Simulation summary

CuAu-ordered GaAlAs2
functional: HSE06
calculated least direct gap: 1.88 eV
calculated band gap with spin-orbit coupling: 1.71 eV
density: 4.46 g/cm³
energy above competing phases: 4 meV/atom

monoclinic K3CeTb2S6 (space group C2/m, monoclinic)
functional: HSE06
remark: 4f levels left out
calculated least direct gap: 2.91 eV

triclinic Na8P8O24·6H2O (space group P-1, triclinic)
functional: HSE06
calculated least direct gap: 6.81 eV
calculated band gap with spin-orbit coupling: 6.77 eV

trigonal CsKNaBi (space group P-3m1, trigonal)
functional: HSE06
calculated least direct gap: 0.54 eV
calculated band gap with spin-orbit coupling: 0.00 eV

monoclinic dipotassium imidodisulfate (space group C2/c, monoclinic)
functional: HSE06
calculated least direct gap: 7.26 eV
calculated band gap with spin-orbit coupling: 7.16 eV

Sr5VSb4 (space group R3)
functional: r2SCAN
calculated least direct gap: 0.64 eV

tetragonal Li2BaP2 (space group I4/mmm, tetragonal)
functional: r2SCAN
calculated least direct gap: 0.61 eV

orthorhombic calcium orthostannate (space group Pccn, orthorhombic)
functional: HSE06
calculated least direct gap: 4.80 eV
calculated band gap with spin-orbit coupling: 4.77 eV
calculated least direct gap with spin-orbit coupling: 4.80 eV
expt.: Ca2SnO4 (Pbam): band gap 5.05 eV

monoclinic K3FeO3 (space group C2/m, monoclinic)
functional: HSE06
calculated least direct gap: 3.67 eV

BiFeO3 (space group Pm)
functional: r2SCAN+U
calculated least direct gap: 2.66 eV
calculated band gap with spin-orbit coupling: 2.16 eV

rhombohedral Ba6Rh5O15 (space group R32, rhombohedral)
functional: HSE06
calculated least direct gap: 1.56 eV

RbH3P2O6 (space group P-1)
functional: HSE06
calculated least direct gap: 7.43 eV
calculated band gap with spin-orbit coupling: 7.33 eV

Fr2FeS2 (space group Ibam)
functional: HSE06
calculated least direct gap: 2.43 eV
calculated band gap with spin-orbit coupling: 2.30 eV

RbAgCdCl4 (space group P21/m)
functional: r2SCAN+rVV10
calculated least direct gap: 2.81 eV

monoclinic BaFe2I8 (space group C2/m, monoclinic)
functional: HSE06
calculated least direct gap: 2.22 eV
calculated band gap with spin-orbit coupling: 2.02 eV

trigonal Gd6ZnSi2S14 (space group P3, trigonal)
functional: r2SCAN
calculated least direct gap: 2.35 eV